compound & space group & system & method & remark & result \\
\hline
trigonal VMo$_3$Ga$_2$C$_2$ (vanadium molybdenum gallium carbide) & P3m1 & neutral vacant Mo site (site 2 of 3), 32-atom supercell & optB88-vdW & doubtful: the average over energy may be far from the value at the Fermi level itself, and can even change the other way & electronic density of states near the Fermi level (within about 0.4 eV) 0.592 states/eV per atom \\
W3Al2Si4 & C2 & (201) surface & DFT-r2SCAN & - & work function 4.5 eV \\
tetragonal Lu-In-Sn compound LuInSn$_2$ & P4/nmm & - & DFT-PBEsol & - & lowest optical phonon frequency at Γ (imaginary shown as negative) 36.67 1/cm \\
MgZnPbAs2 & P3m1 & - & DFT-r2SCAN & - & electric field gradient (EFG) V$_{zz}$ at magnesium nuclei 0.088 ×10²¹ V/m²; η of the EFG at Mg 0.00; Mg quadrupolar coupling magnitude 0.424 MHz; maximum magnesium nuclear quadrupole resonance (NQR) frequency 0.127 MHz; electric field gradient (EFG) V$_{zz}$ at zinc nuclei 2.53 ×10²¹ V/m²; η of the EFG at Zn 0.00 \\